potassium aluminate (KAlO2) (Ima2) / HSE06 / calculated band gap 5.63 eV
Pb2TeO5 (C2/c) / a symmetry test for polarity (on r2SCAN+rVV10's structure) / ideal switching field 0.0 MV/cm